DFT (r2SCAN) run on VW₄Si₁₀ (vanadium tungsten silicide) (I4/mmm) finished: total magnetic moment per formula unit = 0.00 μ_B
DFT (r2SCAN) run on B4 C17 Ti14 W4 (R-3m) finished: total magnetic moment per formula unit = 0.00 μ_B
DFT (r2SCAN) run on Nb₂Mn intermetallic (P4₂/mnm) finished: total magnetic moment per formula unit = 0.5 μ_B
r²SCANh run on Cd₁₆Be₃SnS₂₀ (cadmium beryllium tin sulfide) (I-4) finished: total magnetic moment per formula unit = 0.00 μ_B
DFT (r2SCAN) run on Ra3Cr2H12 (P-3m1) finished: total magnetic moment per formula unit = 0.00 μ_B
DFT (r2SCAN) run on ZrP (Fm-3m) finished: total magnetic moment per formula unit = 0.00 μ_B
r²SCAN+rVV10 run on Mn₄(OH)₉F₇·H₂O (P1) finished: total magnetic moment per formula unit = 0.00 μ_B
r²SCAN+rVV10 run on AgAl₃S₅ (silver aluminum sulfide) (P2₁) finished: total magnetic moment per formula unit = 0.00 μ_B
r²SCAN+rVV10 run on Pb2Bi25ThAsSe27 (Cm) finished: total magnetic moment per formula unit = 0.00 μ_B
DFT (r2SCAN) run on B4 Cs9 O12 Sc1 (C2) finished: total magnetic moment per formula unit = 0.00 μ_B
PBE0 run on CsMnH₃ (cesium manganese hydride) (Pm-3m) finished: total magnetic moment per formula unit = 0.00 μ_B
r²SCAN+U run on Li₂ZnF₄ (lithium zinc fluoride) (Fd-3m) finished: total magnetic moment per formula unit = 0.00 μ_B
MS1 run on UIrSi2 (Immm) (remark: another spin order may be lower) finished: total magnetic moment per formula unit = 1.75 μ_B
DFT (r2SCAN) run on Zr₃Mo₂Ga₃B (zirconium molybdenum gallium boride) (P6₃/mcm) finished: total magnetic moment per formula unit = 0.00 μ_B
r²SCAN+rVV10 run on TiOsP (titanium osmium phosphide) (P4/nmm) finished: total magnetic moment per formula unit = 0.00 μ_B
DFT-PBE run on Hf₄TaAu₅ intermetallic (P4/n) finished: total magnetic moment per formula unit = 0.00 μ_B
r²SCAN+rVV10 run on C₁₀H₆Br₂Cl₂CuI₂N₂ (C2/c) finished: total magnetic moment per formula unit = 1.0 μ_B
r²SCAN+U run on Fe1 O8 Rb1 S2 (P-3) finished: total magnetic moment per formula unit = 0.00 μ_B
DFT (r2SCAN) run on MgPdC (magnesium palladium carbide) (P4₂/mmc) finished: total magnetic moment per formula unit = 0.00 μ_B
DFT (r2SCAN) run on C15 GdRh₂ finished: total magnetic moment per formula unit = 7.03 μ_B
DFT (r2SCAN) run on NaPd₄Tl₆ intermetallic (I-42m) finished: total magnetic moment per formula unit = 0.00 μ_B
r²SCAN+rVV10 run on Fe₂TaTe₃ (iron tantalum telluride) (P2₁/m) finished: total magnetic moment per formula unit = 4.75 μ_B
r²SCAN+U run on BaFeO₃ (barium iron oxide) (C2/m) finished: total magnetic moment per formula unit = 0.00 μ_B
DFT (r2SCAN) run on Ag4 Se2 Te1 (P1) finished: total magnetic moment per formula unit = 0.00 μ_B
DFT (r2SCAN) run on CuZn₂GaS₄ (copper zinc gallium sulfide) (I-4) finished: total magnetic moment per formula unit = 0.00 μ_B
DFT (r2SCAN) run on Sc9Cd3O2 (P-3m1) (remark: the magnetic order is undecided) finished: total magnetic moment per formula unit = 1.88 μ_B
DFT (r2SCAN) run on KLiMg₂H₆ (potassium lithium magnesium hydride) (P-31m) finished: total magnetic moment per formula unit = 0.00 μ_B
DFT-PBE run on BaV₆O₁₁ (barium vanadium oxide) (P6₃/mmc) finished: total magnetic moment per formula unit = 10.00 μ_B
r²SCAN+U run on Ba₂ZrMoO₆ (barium zirconium molybdenum oxide) (I4/mmm) finished: total magnetic moment per formula unit = 0.00 μ_B
DFT-PBE run on TmPdIn intermetallic (P-62m) (remark: 4f moments left out) finished: total magnetic moment per formula unit = 0.00 μ_B
DFT (r2SCAN) run on Ti12Mn12C5 (F-43m) (remark: the magnetic order is undecided) finished: total magnetic moment per formula unit = 10.07 μ_B
rVV10 run on Cr5Ge3 (I4/mcm) (remark: in its own antiferromagnetic order) finished: total magnetic moment per formula unit = 0.00 μ_B